First-principles data

Task: estimate the r2SCAN+rVV10 result for PaHICl [R3m].
Answer: net magnetization 0.5 Bohr magnetons per atom

Q: What does DFT (r2SCAN) give for Ba2PdScO6 [Fm-3m]?
A: The net magnetization is 0.1 Bohr magnetons per atom.